Computed values

crystal; functional; remark; pressure [GPa]
a-Si0.35C0.11N0.33H0.21 (density 2.658 g/cm³); r2SCAN+rVV10; a learned potential made the glass; -1.6
a-C62B38 (density 3.042 g/cm³); r2SCAN+rVV10; "a learned potential made the glass; the glass is under strong stress"; 23.9